Crystal  Space group  Method  Result
monoclinic V3SI7  Cm  r2SCAN+U+rVV10  on-site magnetic moment m_S -0.13 μ_B
trigonal barium nickel cobalt chloride BaNiCo2Cl8  P-3  r2SCAN+U  on-site magnetic moment m_Ni -1.66 μ_B; on-site magnetic moment m_Co 2.57 μ_B
tetragonal yttrium manganese ruthenium boride Y2MnRu5B2  P4/mbm  r²SCAN  on-site magnetic moment m_Mn 3.47 μ_B
Na3Pu3TeS8  R-3m  r²SCAN  on-site magnetic moment m_Pu 4.74 μ_B; on-site magnetic moment m_Te 0.03 μ_B